DFT results

rhombohedral Hg3Al2Se6 [R3] by r²SCAN+rVV10 → calculated minimum direct band gap with spin-orbit coupling 0.88 eV
trigonal PbCeWO6 [P-31c] by r²SCAN → calculated minimum direct band gap with spin-orbit coupling 1.33 eV
monoclinic ordered ZnSiSb0.5As1.5 [C2] by r²SCAN → calculated minimum direct band gap with spin-orbit coupling 0.94 eV
monoclinic C4H8F4O2Te [C2/c] by r²SCAN+rVV10 → calculated minimum direct band gap with spin-orbit coupling 4.14 eV
SrPbGa4O8 [Imm2] by r²SCAN → calculated minimum direct band gap with spin-orbit coupling 3.56 eV
tetragonal Rb3Sn2I5Br2 [I4/mmm] by r²SCAN+rVV10 → calculated minimum direct band gap with spin-orbit coupling 0.58 eV
orthorhombic CsTlPdCl4 [Pmmm] by r²SCAN+rVV10 → calculated minimum direct band gap with spin-orbit coupling 1.75 eV
CsRbNa2I4 [P2/m] by r²SCAN+rVV10 → calculated minimum direct band gap with spin-orbit coupling 3.88 eV